Simulation summary

Au14SnSb [Amm2], 121Sb Mössbauer spectrum by r²SCAN -> Sb isomer shift δ (vs. InSb) -2.03 mm/s, eQV_zz(Sb) 2.47 mm/s, electric field gradient Vzz at Sb -5.64 ×10²¹ V/m², EFG asymmetry parameter η at the Sb site 0.07
NiCo₂Sb₆ [P3̄1m], recoil-free γ-ray resonance absorption by antimony-121 by r²SCAN -> Sb isomer shift δ (vs. InSb) -0.77 mm/s, eQV_zz(Sb) -9.47 mm/s, electric field gradient Vzz at Sb 21.6 ×10²¹ V/m², EFG asymmetry parameter η at the Sb site 0.21